Calculated properties

When LaSiO3F (#190) is calculated with r²SCAN, the self-trapped hole (STH) binding energy is 0.83 eV and the self-trapped hole level depth is 2.19 eV.

We ran r²SCAN on TiLi4O4 (#63) and found that its self-trapped hole (STH) binding energy is 0.68 eV, its self-trapped hole level depth is 1.72 eV and its depth of the small hole polaron state localised on oxygen is 1.72 eV.